Simulation summary

## YGaTe2H2 (space group Pmm2)
GGA-PBE results
cell volume (Z = 1): 124.6 Å³

## CuMnTeO6 (space group Pnn2, #34)
r2SCAN+U results
unit cell volume: 196.9 Å³
number of atoms in the cell: 18

## chalcopyrite CuInSe2 (space group I-42d, #122)
r2SCAN+rVV10 results
volume of the conventional unit cell: 387.4 Å³
number of atoms in the cell: 16
volume per atom: 24.21 Å³

## YLuSi2O7 (space group C2, #5)
GGA-PBEsol results
unit cell volume: 277.6 Å³
number of atoms in the cell: 22
volume per atom: 12.62 Å³

## GeSb2Te4 (space group R-3m, #166)
r²SCAN results
unit cell volume (hexagonal axes): 627.1 Å³
number of atoms in the cell: 21

## BaPtTe (space group I41md, #109)
HSE06 results
unit cell volume (Z = 4): 347.4 Å³

## Mg4SSe2Te (space group P-4m2, #115)
r²SCAN results
unit cell volume: 216.0 Å³
number of atoms in the cell: 8

## SrCaIrSi (space group R3m, #160)
r2SCAN+rVV10 results
cell volume V (hexagonal axes, 12 atoms): 350.0 Å³
volume per atom: 29.17 Å³

## SnTeS4 (space group P2/m, #10)
r2SCAN+rVV10 results
unit cell volume (Z = 1): 143.5 Å³

## beta-LaSc3B4O12
SevenNet-l3i5 (machine-learned potential) results
conventional cell volume (hexagonal axes, Z = 3): 684.0 Å³
volume per atom: 11.40 Å³

## TiAgNiAl (space group P4mm)
GGA-PBE results
cell volume: 59.62 Å³
number of atoms in the cell: 4
volume per atom: 14.91 Å³

## Cu3Te2 (space group P-3m1, #164)
r2SCAN+D4 results
volume of the unit cell: 96.21 Å³
number of atoms in the cell: 5